Simulation summary

Within DFT (PBE), CoPdSi4 [R-3m, #166] is found to have a unit-cell volume (hexagonal axes, 18 atoms) of 261.0 Å³.
GdGePt3 [P4mm, #99] was studied in PBEsol+U, where its unit-cell volume equals 92.16 Å³ and its number of atoms in the cell equals 5.
Within r2SCANh, BaLa2Te5Zn [I4/mcm, #140] is found to have a unit-cell volume (Z = 4) of 1207 Å³.
Cs2Sb3Te6 [C2/m, #12] was studied in r2SCAN+rVV10, where its unit-cell volume equals 887.3 Å³ and its number of atoms in the cell equals 22.
B2 AlPt [Pm-3m] was studied in DFT (PBEsol), where its unit-cell volume equals 28.66 Å³, its number of formula units Z equals 1 and its volume per atom equals 14.33 Å³.
HfZrGe2O8 [I-4] was studied in optB88-vdW, where its unit-cell volume (24 atoms) equals 257.0 Å³.
B1 lead sulfide was studied in rSCAN, where its unit-cell volume (8 atoms) equals 212.3 Å³ and its volume per atom equals 26.54 Å³.
CsVTe2 [C2/m] was studied in r2SCAN+rVV10, where its unit-cell volume (Z = 4) equals 611.4 Å³ and its volume per atom equals 38.21 Å³.
Within SevenNet-l3i5 (machine-learned potential), CrF6Sb [R-3, #148] is found to have a unit-cell volume (hexagonal axes, Z = 3) of 380.4 Å³.
iron [Im-3m, #229] was studied in r2SCAN meta-GGA (remark: doubtful), where its unit-cell volume equals 23.64 Å³ and its number of atoms in the cell equals 2.
Al2ScInN4 [R3m] was studied in DFT (PBE), where its unit-cell volume (hexagonal axes, 24 atoms) equals 249.5 Å³ and its volume per atom equals 10.40 Å³.
Within RPBE, B13C2 [R-3m] is found to have a unit-cell volume (hexagonal axes) of 341.6 Å³, a number of formula units Z of 3 and a volume per atom of 7.591 Å³.